DFT results

| Crystal | Symmetry | System | Method | Result |
|---|---|---|---|---|
| Li(100) [Im-3m]/LaPt2(100) [Fd-3m] interface | - | - | r2SCAN+rVV10 | work of separation 2.13 J/m²; shortest distance across 2.42 Å; contact potential -0.927 eV |
| Co4HfNbSi4 | Cmmm | - | PET-OMat-S (machine-learned potential) | transverse speed of sound in a polycrystal 3.528 km/s; elastic Debye temperature 496.4 K |
| Cr1 F1 Mo1 O4 | #129 | - | r2SCAN+U | largest spin moment within a sphere 2.38 μB |
| Ag1 In1 S1 Se1 | #7 | periodic 2/2 multilayer | AM05 | density of states within about 0.4 eV of the Fermi level 0.174 states/eV per atom |